Simulation summary

1. ZnAl2Se4 (space group Fd-3m): r2SCAN meta-GGA total magnetic moment 0.00 μB per formula unit
2. NaErF₄ (space group I4₁/amd): PBE0 (remark: 4f moments left out) net magnetic moment 0.00 μB/formula unit
3. Sc3AsP (space group Pmmn): r2SCAN meta-GGA net moment 0.00 μB/formula unit
4. Y3Si5ON9 (space group Pbcm): r2SCAN meta-GGA magnetic moment 0.00 μB per formula unit